Calculated properties

## tetragonal PtNbTiHf (space group P4mm)
r²SCAN results
mean Bader basin volume (Hf): 14.8 Å³
mean Bader basin volume (Ti): 11.3 Å³
mean Bader basin volume (Nb): 20.5 Å³
mean Bader basin volume (Pt): 23.8 Å³

## KSrMnBr5 (space group C2/c)
r2SCAN+U+rVV10 results
mean Bader basin volume (K): 23.8 Å³
mean Bader basin volume (Sr): 19.5 Å³
mean Bader basin volume (Mn): 15.3 Å³
mean Bader basin volume (Br): 45.0 Å³

## monoclinic InHgRbBr4 (space group C2/m)
r2SCAN+rVV10 results
mean Bader basin volume (Rb): 30.6 Å³
mean Bader basin volume (Hg): 43.0 Å³
mean Bader basin volume (In): 19.3 Å³
mean Bader basin volume (Br): 41.9 Å³

## cubic Pd20Sr3Si6 (space group Fm-3m)
r²SCAN results
mean Bader basin volume (Sr): 16.0 Å³
mean Bader basin volume (Pd): 18.1 Å³
mean Bader basin volume (Si): 10.3 Å³

## C16H12Cl2O4 (space group P-1)
r2SCAN+rVV10 results
mean Bader basin volume (C): 9.7 Å³
mean Bader basin volume (H): 6.2 Å³
mean Bader basin volume (O): 16.0 Å³
mean Bader basin volume (Cl): 30.1 Å³

## TaNb4Rh5 (space group P4/mmm)
r²SCAN results
mean Bader basin volume (Ta): 13.6 Å³
mean Bader basin volume (Nb): 13.6 Å³
mean Bader basin volume (Rh): 17.6 Å³

## monoclinic Al2Ga8In (space group C2/m)
r²SCAN results
mean Bader basin volume (In): 23.4 Å³
mean Bader basin volume (Ga): 20.7 Å³
mean Bader basin volume (Al): 13.5 Å³

## orthorhombic GaBa2GeTe5 (space group Cmc21)
r2SCAN+rVV10 results
mean Bader basin volume (Ba): 27.9 Å³
mean Bader basin volume (Ga): 18.1 Å³
mean Bader basin volume (Ge): 20.7 Å³
mean Bader basin volume (Te): 42.3 Å³